Computed values

monoclinic Pt3Ni5Ge3Si5 (Cm) | PET-OMat-S (machine-learned potential) (remark: without LO-TO splitting) | ω_max(Γ) 388 cm-1